DFT results

According to DFT-r2SCAN, hexagonal Mn6GaGe [P-6m2] has a volume of the unit cell of 113.9 Å³ and a number of formula units Z of 1.
At the MACE-MPA-0 (machine-learned potential) level, tetragonal TaTi2W3 [P4/mmm] shows a volume of the unit cell of 98.39 Å³, a number of formula units Z of 1 and a volume per atom of 16.40 Å³.
At the DFT-PBEsol level, tetragonal LuYAl2O6 [P4/mmm] shows a volume of the unit cell (Z = 1) of 97.86 Å³.
At the DFT-r2SCAN level, orthorhombic LaTiTaO6 [Pna21] shows a volume of the unit cell (Z = 4) of 452.9 Å³.
According to PET-OMat-S (machine-learned potential), CaLuNi2As2 [P-3m1] has a volume of the unit cell of 111.2 Å³, a number of atoms in the cell of 6 and a volume per atom of 18.53 Å³.
According to DFT-HSE06, Cu4Al2InGaO8 [C2/m] has a volume of the unit cell of 356.6 Å³ and a number of formula units Z of 2.
At the DFT-r2SCAN level, orthorhombic Pb2CdSnTe4 [Cmme] shows a volume of the unit cell of 1040 Å³ and a number of atoms in the cell of 32.
At the PET-OMat-S (machine-learned potential) level, cubic CaAu2Cd [Fm-3m] shows a volume of the unit cell of 349.5 Å³ and a number of formula units Z of 4.
According to MACE-MPA-0 (machine-learned potential), PbSbO2I [Cmcm] has a volume of the unit cell (Z = 4) of 456.1 Å³ and a volume per atom of 22.80 Å³.
At the SevenNet-l3i5+D3(BJ) (machine-learned potential) level, cubic K2TaNbO6 [Fm-3m] shows a volume of the unit cell of 520.6 Å³ and a number of formula units Z of 4.
At the DFT-PBE level, orthorhombic Ti4Si3Ge [Cmmm] shows a volume of the unit cell (16 atoms) of 240.2 Å³.
At the r2SCAN+rVV10 level, La3AlTe6 [Cmc21] shows a volume of the unit cell (Z = 4) of 1432 Å³.
At the DFT-r2SCAN level, monoclinic TiPt2Zn2 [C2/m] shows a volume of the unit cell of 146.5 Å³ and a number of atoms in the cell of 10.
At the DFT-HSE06 level, Ni9ZnSb2 [P4/mmm] (remark: doubtful) shows a volume of the unit cell of 147.2 Å³, a number of atoms in the cell of 12 and a volume per atom of 12.26 Å³.
According to DFT-PBE, hexagonal LiYGa4 [P-6m2] has a volume of the unit cell (Z = 1) of 113.0 Å³ and a volume per atom of 18.84 Å³.
At the HSEsol level, Cd4GeS6 [Cc] shows a volume of the unit cell (Z = 4) of 1015 Å³.